r2SCAN meta-GGA gives CaAg2TiS4 (space group I-42m) an energy offset between the first and second valence bands of 0.10 eV. DFT (PBEsol) predicts that VWC2 (space group Imm2) has a cell volume per atom of 9.7 Å^3/atom. r2SCAN + spin-orbit coupling predicts that mobile holes (h⁺) in ScAs3S6 (space group P2_1/m) (remark: The undoped crystal's own electrons and holes change the coefficient by 10 μV/K or more up to 10¹⁸ per cm³ at 600 K and up to 10¹⁹ at 900 K, and the second set's often at heavier doping and lower temperature too. Those values, of which some even have their sign reversed, hang on the gap, and on giving electrons and holes the same relaxation time. r2SCAN usually makes a gap too narrow. HSE06 gives these bands a gap of 1.25 eV) has a S (900 K, doping 1e+18 cm⁻³) of -83 uV/K, a S (900 K, doping 1e+19 cm⁻³) of 396 uV/K, a S (900 K, doping 1e+20 cm⁻³) of 250 uV/K and a S (900 K, doping 1e+21 cm⁻³) of 50 uV/K. r2SCAN+rVV10 predicts that CsTi5Te8 (space group C2/m) has a magnetisation μ0M of 0.091 T and a spin polarisation at the Fermi level of 87 %. r2SCAN+U predicts that CsGaCrF6 (space group Imma) has a me*[010] of 0.76 m_0, an effective mass of electrons along the crystallographic c axis of 0.88 m_0 and a conduction-band effective mass along a of 1.3 m_0. r2SCAN+U gives VWO4 (space group I41md) a calculated energy gap of 0.56 eV. r2SCAN meta-GGA predicts that MgPd6P (space group R-3) has a Bader partial charge averaged over Mg sites of 1.60 e, a Bader partial charge averaged over Pd sites of -0.34 e and a Bader partial charge averaged over P sites of 0.42 e. MACE-MPA-0 (machine-learned potential) gives the (001) surface of YRu4Sn6 (space group I-42m) (14.7 Å film) a surface energy σ of 1.13 J m-2. r2SCAN meta-GGA gives the (11-1) surface of LaTaO4 (space group C2/c) (ending in O over La) a vertical relaxation of surface oxygen (negative towards the centre of the slab) of 0.00 Å. r2SCAN meta-GGA gives Mg4RhPt3 (space group P4/mmm) a N(EF) of 0.28 per eV per atom. r2SCAN meta-GGA predicts that Ca2Pd3AgGe4 (space group P-4m2) has a cell volume per atom of 19.2 Å^3/atom. DFT (PBEsol) predicts that ordered YMn2Sn0.5Si1.5 (space group Amm2) has a magnetization M of 0.71 μB per atom. r2SCAN shifted to the HSE06 gap predicts that Lu3TaO7 (space group Pnma) has an optical absorption edge at 1 μm⁻¹ (direct transitions only) of 5.42 eV, a calculated optical absorption onset relative to Eg of 0.27 eV, an optical absorption edge at 10 μm⁻¹ (direct transitions only) of 5.93 eV, an α_direct at λ = 589 nm of 0.00 per μm and an ideal solar conversion efficiency of a 0.5 micron thick PV cell without phonon-assisted absorption of 0.0 %. r2SCAN+rVV10 gives Cs3(O2)2 (space group Fdd2) a width of the fully spin-polarized energy window below the VBM of 0.31 eV and an absolute difference between majority- and minority-spin CBM energies of 3.23 eV. r2SCAN+D3(BJ) predicts that In4AlSb3P2 (space group Cm) has a CBM effective mass of 0.05 m_0. r2SCAN + spin-orbit coupling predicts that Y2Se2S (space group Cmcm) (remark: The undoped crystal's own electrons and holes change the coefficient by 10 μV/K or more up to 10¹⁸ per cm³ at 900 K, and the second set's often at heavier doping and lower temperature too. Those values hang on the gap, and on giving electrons and holes the same relaxation time. r2SCAN usually makes a gap too narrow. HSE06 gives these bands a gap of 1.27 eV) has an intrinsic Saa(600 K) of -395 uV/K, an intrinsic Saa(900 K) of -310 uV/K, a Seebeck tensor component Sbb at 600 K without doping of -219 uV/K, a Seebeck tensor component Sbb at 900 K without doping of -178 uV/K, a thermoelectric power of the undoped crystal parallel to the c axis at 600 K of 348 uV/K and a thermoelectric power of the undoped crystal parallel to the c axis at 900 K of 234 uV/K.